{"formula": "Bi2ZnCa2", "sg": "Cmc21", "xc": "r2SCAN with spin–orbit coupling", "remark": "The undoped crystal's own electrons and holes change the coefficient by 10 μV/K or more up to 10¹⁹ per cm³ at 300 K, up to 10²⁰ at 600 K and up to 10²⁰ at 900 K, and the second set's often at heavier doping and lower temperature too. Those values, of which some even have their sign reversed, hang on the overlap, and on giving electrons and holes the same relaxation time. r2SCAN can close a real gap. HSE06 gives these bands no gap", "intrinsic charge-carrier density (n_i, 300 K) [cm^-3]": 3.2e+19, "intrinsic charge-carrier density (n_i, 600 K) [cm^-3]": 4.5e+19, "intrinsic charge-carrier density (n_i, 900 K) [cm^-3]": 6.5e+19}
{"formula": "ZnCu2SiSe3S", "sg": "Cm", "xc": "HSE06 with spin–orbit coupling", "intrinsic charge-carrier density (n_i, 900 K) [cm^-3]": 5.8e+14}
{"formula": "Bi2Sr5OS", "sg": "P4/mmm", "xc": "HSE06 with spin–orbit coupling", "intrinsic charge-carrier density (n_i, 600 K) [cm^-3]": 2.5e+15, "intrinsic charge-carrier density (n_i, 900 K) [cm^-3]": 9.6e+16}
{"formula": "Cu2ZrTeS2", "sg": "C2/m", "xc": "r2SCAN with spin–orbit coupling", "remark": "The undoped crystal's own electrons and holes change the coefficient by 10 μV/K or more up to 10¹⁹ per cm³ at 600 K and up to 10¹⁹ at 900 K, and the second set's often at heavier doping and lower temperature too. Those values hang on the gap, and on giving electrons and holes the same relaxation time. r2SCAN usually makes a gap too narrow. HSE06 gives these bands a gap of 0.65 eV", "intrinsic charge-carrier density (n_i, 300 K) [cm^-3]": 1.2e+17, "intrinsic charge-carrier density (n_i, 600 K) [cm^-3]": 4e+18, "intrinsic charge-carrier density (n_i, 900 K) [cm^-3]": 1.7e+19}